{"formula": "AlB2-type yttrium diboride", "xc": "linear response in r2SCAN", "electron-phonon coupling λ": 0.41}
{"formula": "Nb2SiC", "sg": "P63/mmc", "case": "spin-orbit: if heavy", "xc": "linear response in r2SCAN", "electron-phonon coupling λ": 0.36}
{"formula": "LiBe", "sg": "Fd-3m", "case": "spin-orbit: if heavy", "xc": "linear response in r2SCAN", "electron-phonon coupling λ": 0.54}